DFT results

Compound  Space group  System  Theory  Change in net magnetic moment per vacancy [μB]
Ca2SnS4  Pnma, #62  neutral V_{S} defect  r2SCAN meta-GGA  0.00
Sc3Ag4Al4  Immm, #71  neutral V_{Al} defect  r2SCAN meta-GGA  0.00